Simulation summary

- β-HfNBr: r2SCAN+rVV10 unit-cell volume (hexagonal axes) 329.8 Å³, number of atoms in the cell 18
- Al2Pd (Fm-3m): r2SCAN unit-cell volume (12 atoms) 205.3 Å³
- CdAlTi6P (P-62c): rMS-RPBEl unit-cell volume (18 atoms) 304.7 Å³
- CuLi2CsO2 (I4/mmm): AM05 unit-cell volume (Z = 2) 173.4 Å³
- Tl4CaO3 (R-3m): HSE06 unit-cell volume (hexagonal axes, Z = 3) 521.5 Å³, volume per atom 21.73 Å³
- Al5Nb3 (Fmm2): SCAN unit-cell volume (Z = 4) 533.4 Å³
- CuP2BiSe6 (R-3): HSE06+D3 unit-cell volume (hexagonal axes, Z = 6) 1542 Å³
- CuIr2Si (Fm-3m): r2SCAN unit-cell volume (Z = 4) 203.2 Å³, volume per atom 12.70 Å³